{"formula": "TiTa2Mn", "sg": "P4/mmm, tetragonal", "xc": "SevenNet-l3i5 (machine-learned potential)", "unit cell volume [Å³]": 64.96, "number of formula units Z": 1}
{"formula": "Ga2TiO5", "sg": "Pnma, orthorhombic", "xc": "r2SCAN", "unit cell volume (Z = 4) [Å³]": 328.6}
{"formula": "Bi3O4Cl", "sg": "P4/mmm", "xc": "MACE-MPA-0 (machine-learned potential)", "unit cell volume [Å³]": 145.5, "number of formula units Z": 1, "volume per atom [Å³]": 18.19}
{"formula": "In3Bi3Se7S", "sg": "R3m", "xc": "r2SCAN", "unit cell volume (hexagonal axes) [Å³]": 1265, "number of atoms in the cell": 42, "volume per atom [Å³]": 30.11}
{"formula": "CaCrF5", "sg": "C2/c, monoclinic", "xc": "r2SCAN", "unit cell volume [Å³]": 394.8, "number of atoms in the cell": 28}
{"formula": "Ru7Co", "sg": "Fm-3m, cubic", "xc": "r2SCAN", "unit cell volume (32 atoms) [Å³]": 421.3}
{"formula": "Tl2Ga2SeTe3", "sg": "Cmmm", "xc": "PBEsol", "unit cell volume [Å³]": 935.6, "number of atoms in the cell": 32, "volume per atom [Å³]": 29.24}
{"formula": "Fe3CoPtNi", "sg": "P4mm, tetragonal", "xc": "PET-OMat-S (machine-learned potential)", "unit cell volume [Å³]": 73.81, "number of formula units Z": 1}
{"formula": "Pr2CrGa2", "sg": "C2/m, monoclinic", "xc": "PBE", "unit cell volume (Z = 4) [Å³]": 483.4, "volume per atom [Å³]": 24.17}
{"formula": "Ni4CuAl3", "sg": "Pmmm", "xc": "r2SCAN", "unit cell volume (Z = 1) [Å³]": 92.04, "volume per atom [Å³]": 11.51}
{"formula": "GeAs2S2Te2", "sg": "Cm, monoclinic", "xc": "PET-OMat-S (machine-learned potential)", "unit cell volume (Z = 4) [Å³]": 807.2, "volume per atom [Å³]": 28.83}
{"formula": "MgAl4B2O10", "sg": "P21/c, monoclinic", "xc": "r2SCAN", "unit cell volume (Z = 2) [Å³]": 281.2}